Simulation summary

GGA-PBEsol predicts that tetragonal CrZrCN (P4/mmm, No. 123) has a conventional cell volume (4 atoms) of 42.38 Å³.
GGA-PBEsol gives rhombohedral CaTiF6 (R-3, No. 148) a unit cell volume (hexagonal axes, Z = 3) of 411.1 Å³.
r²SCAN predicts that orthorhombic Zr2CoPd (Amm2, No. 38) has a conventional cell volume of 142.1 Å³, a number of atoms in the cell of 8 and a volume per atom of 17.76 Å³.
SevenNet-l3i5 (machine-learned potential) gives monoclinic LuYTa2O8 (C2, No. 5) a volume of the unit cell of 295.7 Å³ and a number of atoms in the cell of 24.
GGA-PBEsol predicts that ZnB4O7 (Cmcm) has a unit cell volume (Z = 4) of 363.2 Å³.
r²SCAN gives tetragonal BaAcO2I (I4mm, No. 107) a unit cell volume of 274.3 Å³ and a number of formula units Z of 2.
SevenNet-l3i5 (machine-learned potential) predicts that monoclinic Rb2OsO2F4 (C2/m, No. 12) has a unit cell volume of 312.2 Å³ and a number of atoms in the cell of 18.
GGA-PBEsol gives NaLiNb2O6 (R3) a unit cell volume (hexagonal axes, 30 atoms) of 340.2 Å³.
GGA-PBEsol gives orthorhombic Hf3V (Cmcm, No. 63) a cell volume of 309.7 Å³ and a number of formula units Z of 4.
PET-OMat-S (machine-learned potential) gives tetragonal SrMg2Hg2 (I4/mmm, No. 139) a unit cell volume of 271.3 Å³, a number of formula units Z of 2 and a volume per atom of 27.13 Å³.
r2SCAN+rVV10 predicts that TlNbI3Br3 (R3) has a volume of the conventional unit cell (hexagonal axes) of 894.5 Å³ and a number of atoms in the cell of 24.
rVV10 gives trigonal Mo4S3SeTe4 (P3m1, No. 156) a unit-cell volume of 269.1 Å³ and a number of formula units Z of 1.
r2SCAN+D3(BJ) gives monoclinic C7H6Bi2 (P21, No. 4) a volume of the conventional unit cell (30 atoms) of 414.8 Å³ and a volume per atom of 13.83 Å³.
r2SCAN+U predicts that tetragonal Mn5Ga2O8 (I-4, No. 82) has a unit-cell volume of 400.5 Å³ and a number of atoms in the cell of 30.
revTPSS gives tetragonal CsAuI3 perovskite (I4/mmm) a unit cell volume of 840.2 Å³, a number of atoms in the cell of 20 and a volume per atom of 42.01 Å³.
r2SCAN+rVV10 gives Zr8Zn (P-62m) a volume of the conventional unit cell of 198.6 Å³, a number of formula units Z of 1 and a volume per atom of 22.07 Å³.